{"formula": "NbVP (niobium vanadium phosphide)", "sg": "Pnma", "xc": "Meep, on r²SCAN", "wire-grid polarizer extinction ratio at 193 nm [dB]": 27.3, "wire-grid polarizer transmittance at 193 nm [%]": 29}